Formula & Symmetry & Functional & Isochoric heat capacity C$_V$ at T = 50 K [J/(mol K)] & Isochoric heat capacity C$_V$ at T = 100 K [J/(mol K)] & Isochoric heat capacity C$_V$ at T = 200 K [J/(mol K)] & Isochoric heat capacity C$_V$ at T = 298 K [J/(mol K)] & Isochoric heat capacity C$_V$ at T = 600 K [J/(mol K)] & Isochoric heat capacity C$_V$ at T = 1000 K [J/(mol K)] \\
\hline
tetragonal Mn$_3$Ni$_2$ & P4/mmm & DFT (r2SCAN) & 20.5 & 67.5 & 105.0 & 115.0 & 122.5 & 124.0 \\